{"formula": "Ca3Ag2Zn4", "sg": "C2/m", "xc": "r²SCAN", "⟨V_Bader⟩(Ca) [Å³]": 14.7, "⟨V_Bader⟩(Ag) [Å³]": 29.6, "⟨V_Bader⟩(Zn) [Å³]": 24.2}
{"formula": "Y4RhGa3", "sg": "Pmm2", "xc": "r²SCAN", "⟨V_Bader⟩(Y) [Å³]": 17.6, "⟨V_Bader⟩(Rh) [Å³]": 30.4, "⟨V_Bader⟩(Ga) [Å³]": 28.3}